| crystal | symmetry | case | theory | remark | result |
|---|---|---|---|---|---|
| H4Rb2Zn | Pnma | point defect V_H, 4c position, (x, y, z) = (0.46, 0.25, 0.59) | r2SCAN with HSE06 band edges | - | unpaired-spin count for q = +1 0.00; unpaired-spin count for q = 0 1; unpaired-spin count for q = -1 0.00 |
| AsCd2O6Y | R3 | - | MGGAC | - | effective mass of electrons 0.31 m₀ |
| amorphous Zr18.18Al18.18O63.64 | - | point defect C_i | DFT-HSE06 | this method missed its lab check; a learned potential made the glass | σ of the vertical level E − EV over sites, q = -2 → -1 0.29 eV; σ of the vertical level E − EV over sites, q = -3 → -2 1.18 eV; σ of the vertical level E − EV over sites, q = -3 → -4 0.49 eV; σ of the vertical level E − EV over sites, q = -4 → -3 0.55 eV |
| MnP-type cobalt monophosphide | - | - | optB86b-vdW | - | Co spin magnetic moment ms 0.00 Bohr magnetons |